Calculated properties

crystal; symmetry; system; method; enthalpy of mixing [meV atom⁻¹]; solid-solution interaction parameter W [eV per shared site]; net magnetic spin moment μ_spin [Bohr magnetons per atom]; calculated density [g/cm3]; departure of the cell volume from Vegard's law (positive if larger) [%]
Sr2Ru0.733Rh0.267O4; I4/mmm; random alloy; r2SCAN; -17.8; -0.636; 0.25; 5.88; 0.4